Calculated properties

crystal	space group	system	method	remark	theoretical bandgap energy [eV]	measured
SnSeCl	P-1	-	r2SCAN+rVV10	-	1.58	-
TaAg₂RbS₄	Ama2	-	HSE06 hybrid DFT	-	3.04	-
Ge₃TeSe₂	P-3m1	-	HSE06 hybrid DFT	-	0.00	-
4H-GeC	P63mc	-1.5% uniaxial strain along [0001]	HSE06 hybrid DFT	-	2.94	-
C9H9ClO3	P21	-	r2SCAN+D3(BJ)	-	3.42	-
Zr₀.₈₇₅Sn₀.₁₂₅O₂	P2₁/c	disordered solid solution	HSE06 hybrid DFT	-	5.08	-
PtIrNiNb	Pmmm	-	HISS	-	0.00	-
Au₃PSSe₃	Cm	-	HSE06 hybrid DFT	doubtful: it relaxed to a cell whose proportions differ from the given one's by over 8%	1.41	-
Zr4Ir4Si3Ge	Pm	-	HSE06 hybrid DFT	-	0.00	-
Rh₂MgS₄	Fd-3m	-	DD-r2SCANH	-	1.81	-
MnY₂Na₃S₆	C2/m	-	HSE06 hybrid DFT	-	0.67	-
TaAl	P4/nmm	on the lattice of WAl	WC	-	0.00	unstrained TaAl (phase not stated): band gap = 0 eV (metallic, no gap)